DFT results

| Formula | Symmetry | Functional | Result |
|---|---|---|---|
| Ba2YSnO6 | Fm-3m | r2SCAN meta-GGA | Curie temperature 123 K; mean field temperature 163 K; Curie Weiss temperature 163 K; magnon bandwidth 738 meV |
| LiGdCl4 | I41/a | r2SCAN meta-GGA | Curie temperature 1.7 K; mean field temperature 2.6 K; Curie Weiss temperature 2.6 K; magnon bandwidth 0.37 meV; spin wave stiffness 0.70 meV Å²; exchange stiffness 0.01 pJ/m |
| VHO | F-43m | r2SCAN meta-GGA | Curie temperature 286 K; mean field temperature 358 K; Curie Weiss temperature 358 K; magnon bandwidth 129 meV; spin wave stiffness 165 meV Å²; exchange stiffness 5.3 pJ/m |
| MnCoSi2 | P4/mmm | r2SCAN meta-GGA | Curie temperature 63 K; mean field temperature 116 K; Curie Weiss temperature 116 K; magnon bandwidth 286 meV |